Calculated properties

Formula; Symmetry; System; Functional; Tensile surface stress averaged over directions [N/m]
LaYNi2P2; P-3m1; (10-10) surface, outermost layer Ni (out of NiP), subsurface P (out of NiP) and LaY; r2SCAN; 0.3
NiPtO3; R-3; (0001) surface, outermost layer Ni, subsurface 3 O; r2SCAN+U; -0.9
Sr2GeN2; Cmce; (001) surface, ending in Ge over SrN; r2SCAN; 1.0
AuInO2; R-3m; (01-12) surface, outermost layer O, subsurface AuIn; r2SCAN; 1.2
phase III TlNO3; -; (010) surface, outermost layer half a layer of Tl, subsurface O, N2O4, O, 2 Tl and O; r2SCAN; 0.4
SiTe3; Pnma; (001) surface, outermost layer SiTe3, subsurface SiTe3; r2SCAN+rVV10; 0.0
CaLaRh2N2; P-4m2; (100) surface, outermost layer half a layer of CaLaN, subsurface Rh2N; r2SCAN; 1.0
TiPd3Al; Cmcm; (010) surface, outermost layer 2 Pd, subsurface TiAl; r2SCAN; 3.9